Simulation summary

| compound | space group | theory | result |
|---|---|---|---|
| LiNbCl₆ | #148 | r²SCAN with spin–orbit coupling | spin-orbit-induced spin splitting in the valence band 0.00 meV; valence-band spin-splitting coefficient α 0.00 eV Å; spin-splitting energy ΔE (CB) 0.00 meV; CB spin-splitting coefficient α 0.00 eV Å |
| BiAsO₃ | #14 | r²SCAN with spin–orbit coupling | spin-orbit-induced spin splitting in the valence band 0.00 meV; valence-band spin-splitting coefficient α 0.00 eV Å; spin-splitting energy ΔE (CB) 0.00 meV; CB spin-splitting coefficient α 0.00 eV Å |
| GaGeS | #166 | r²SCAN with spin–orbit coupling | spin-orbit-induced spin splitting in the valence band 0.00 meV; valence-band spin-splitting coefficient α 0.00 eV Å; spin-splitting energy ΔE (CB) 0.00 meV; CB spin-splitting coefficient α 0.00 eV Å |
| Cs4BaF6 | R-3c | r²SCAN with spin–orbit coupling | spin-orbit-induced spin splitting in the valence band 0.00 meV; valence-band spin-splitting coefficient α 0.00 eV Å; spin-splitting energy ΔE (CB) 0.00 meV; CB spin-splitting coefficient α 0.00 eV Å |
| ThOs₄P₁₂ | #204 | r²SCAN with spin–orbit coupling | spin-orbit-induced spin splitting in the valence band 0.00 meV; valence-band spin-splitting coefficient α 0.00 eV Å; spin-splitting energy ΔE (CB) 0.00 meV; CB spin-splitting coefficient α 0.00 eV Å |
| BiGaS3 | Ama2 | r²SCAN with spin–orbit coupling | spin-orbit-induced spin splitting in the valence band 15 meV; spin-splitting energy ΔE (CB) 15 meV; CB spin-splitting coefficient α 0.44 eV Å |
| Cs₂GeTe₄ | #62 | r²SCAN with spin–orbit coupling | spin-orbit-induced spin splitting in the valence band 0.00 meV; valence-band spin-splitting coefficient α 0.00 eV Å; spin-splitting energy ΔE (CB) 0.00 meV; CB spin-splitting coefficient α 0.00 eV Å |
| CsRbP3 | Fmmm | r²SCAN with spin–orbit coupling | spin-orbit-induced spin splitting in the valence band 0.00 meV; valence-band spin-splitting coefficient α 0.00 eV Å; spin-splitting energy ΔE (CB) 0.00 meV; CB spin-splitting coefficient α 0.00 eV Å |